crystal	symmetry	theory	result
WNiCoCu	F$\bar{4}$3m	MACE-MPA-0 (machine-learned potential)	cell volume (Z = 4) 197.7 Å³
Cs$_{4}$MnGe$_{2}$O$_{7}$	P$\bar{1}$	PBE+U	cell volume V 331.1 Å³; number of formula units Z 1